DFT results

Al₂As₃In₂LiTe₂ (I4̄m2, #119) / r2SCAN+rVV10 / conventional cell volume (Z = 2): 547.6 Å³
Cd₄S₄TeZn (Imm2, #44) / PET-MAD-S 1.6 (machine-learned potential) / conventional cell volume: 516.1 Å³ / number of atoms in the cell: 20